Calculated properties

Pb2CdSnS4 (space group No. 65) was studied in r²SCAN, where its ρ equals 6.509 g cm⁻³, its ⟨dNN⟩ equals 2.872 Å, its unit-cell edge length a equals 8.228 Å, its b equals 11.63 Å, its lattice constant c equals 4.125 Å and its ⟨dNN⟩ (S site, 6-fold coordination) equals 2.912 Å.
The (1 0 -1) face of thulium pentaphosphide (space group No. 11) (outermost layer P, subsurface TmP2, from the bulk band edges) was studied in r²SCAN (remark: 4f levels left out), where its surface electron affinity equals 4.76 eV.
V(C4O4)(OH)·3H2O (space group P-1) was studied in r2SCAN+U+rVV10, where its valence-band effective DOS at 300 K equals 3.3e+20 per cm³, its energy separation to the next valence band of the same spin equals 0.05 eV and its energy distance to the opposite-spin VBM equals 0.41 eV.
magnesium wolframate (space group No. 13) was studied in r²SCAN, where its hole effective mass mh* at 18° from [100] equals 2.2 mₑ, its hole eff. mass (b direction) equals 2.7 mₑ and its hole effective mass mh* at 18° from the (001) normal equals 3.3 mₑ.
Within r2SCAN+rVV10, BaAuAs (space group No. 194) is found to have a mean atomic volume of 27.0 A^3/atom.
Ba2BiTaO6 (space group R-3) was studied in r²SCAN, where its ε∞ equals 5.13, its vibrational part of the static dielectric constant equals 111, its refractive index equals 2.27, its linear birefringence equals 0.021, its normal-incidence reflectance below the band gap equals 0.150 and its electronic part of the polarisability (αel) equals 21.8 Å³ per formula unit.
cubic AcH2 (110)/cubic KZnF3 (110) was studied in r2SCAN+rVV10, where its shortest nearest-neighbor distance across the interface equals 2.44 Å and its interfacial dipole energy equals -1.56 eV.
Within r²SCAN, Sc3Ni6Ga2 (space group No. 229) is found to have a CIE L* of 84, a redness (a*) of 4, a color parameter b* of 3 and a colour coordinate C* (CIELAB) of 5.
Within r2SCAN+rVV10, Rb2Pu2SnSe6 (space group C2/m) is found to have a DOS at EF of 0.051 per eV per atom.
Within GAM, ordered Ga0.25Al0.75P (space group No. 25) ((100)-plane biaxial strain: +1.5%) is found to have a strain-induced change in total energy of 4.977 meV/atom and a mean in-plane stress (negative in compression) of 2.665 GPa.
Within PET-OMAD-S (machine-learned potential), LaLiGa (space group P63/mmc) is found to have an elastic tensor component C44 of 10.91 GPa, a νH of 0.319, a polycrystalline P-wave velocity of 3.485 km/s, a speed of sound (shear waves, polycrystal) of 1.798 km/s and a θD from elastic constants of 213.2 K.
Within r²SCAN, SrLaGaGe (space group Amm2) is found to have a B0 of 48 GPa.
Li2HgGeTe4 (space group I-42m) was studied in r²SCAN, where its magnetic moment equals 0.00 μB per atom.
NpIBr3 (space group Pmma) was studied in r2SCAN+rVV10, where its n-type DOS effective mass equals 10 mₑ, its NC (300 K) equals 8.5e+20 per cm³, its separation between the lowest conduction band and the next one of the same spin equals 0.00 eV, its hole effective mass mh* equals 1.9 mₑ, its mdh* equals 3.9 mₑ and its valence-band effective DOS at 300 K equals 1.9e+20 per cm³.
Within r²SCAN, BaSr2Ga2Si2 (space group Immm) is found to have a magnitude of the Sr quadrupole coupling constant of 0.786 MHz, a highest Sr NQR frequency of 0.121 MHz, an EFG Vzz (Ga) of 1.75 ×10²¹ V/m², a gallium electric field gradient (EFG) asymmetry parameter of 0.54, a magnitude of the Ga quadrupole coupling constant of 7.22 MHz and a highest Ga NQR frequency of 3.78 MHz.
Within r²SCAN, the (0 0 1) face of tetragonal lanthanum oxide fluoride (outermost layer half a layer of F, subsurface La, from the bulk band edges) is found to have a surface electron affinity of 1.89 eV.